Computed values

- Cd2Hg2ZnS5 (Imm2): PET-OMat-S (machine-learned potential) lowest optical phonon at the zone centre (negative if imaginary) 23.23 cm⁻¹, mean lattice thermal conductivity at 300 K 1.610 W/(m K), mean lattice thermal conductivity at 300 K with a single isotope of each element 1.630 W/(m K)
- CrB-type YSi (Cmcm): vdW-DF3-opt2 lowest optical phonon at the zone centre (negative if imaginary) 146.6 cm⁻¹
- Au2PtZn4 (R-3m): PET-MAD-S 1.6 (machine-learned potential) lowest optical phonon at the zone centre (negative if imaginary) 37.39 cm⁻¹
- YSc2InN4 (P4/mmm), +1% biaxial strain in the (001) plane: SOGGA lowest optical phonon at the zone centre (negative if imaginary) -57.40 cm⁻¹
- Be4FeSi (F-43m): DFT-PBEsol lowest optical phonon at the zone centre (negative if imaginary) 267.4 cm⁻¹
- Zn4STe3 (Amm2): DFT-r2SCAN lowest optical phonon at the zone centre (negative if imaginary) 45.60 cm⁻¹
- SnGeN2 (I-42d), on the lattice of ZnGeN2: DFT-r2SCAN lowest optical phonon at the zone centre (negative if imaginary) -314.4 cm⁻¹
- YScSn6 (P4/mmm): PET-MAD-S 1.6 (machine-learned potential) lowest optical phonon at the zone centre (negative if imaginary) 34.69 cm⁻¹